Computed values

Ca2AgCd (P4/mmm) was studied in optB88-vdW, where its E_f equals -0.38 eV atom⁻¹.
L12 ScPd3 (Pm-3m) was studied in r2SCAN, where its E_f equals -0.87 eV atom⁻¹.
Within PET-OMat-S (machine-learned potential), CdPbHg6Se8 (Pm) is found to have an E_f of -0.26 eV atom⁻¹.
Within PBEsol, Hf4AlSnC2 (P-6m2) is found to have an E_f of -0.79 eV atom⁻¹.